First-principles data

[r²SCAN+U] SnCrO4 (P2_1/c): C44 = 145 GPa, C55 = 103 GPa, C66 = 186 GPa, C15 = 35.9 GPa, C25 = -12.0 GPa, C35 = 36.0 GPa